According to DFT-r2SCAN, Ag6Zn3F14 (P3) has a shear modulus μ of 14.6 GPa, an E-modulus of 40.7 GPa, a Poisson's ratio σ of 0.39, a theoretical density of 6.01 g/cm^3, a bulk modulus (K) of 63.4 GPa and a Ranganathan–Ostoja-Starzewski anisotropy index of 0.29.

At the DFT-PBEsol level, Ba2Sr2Ag (P4/mmm) shows a formation energy per atom of -0.07 eV atom⁻¹.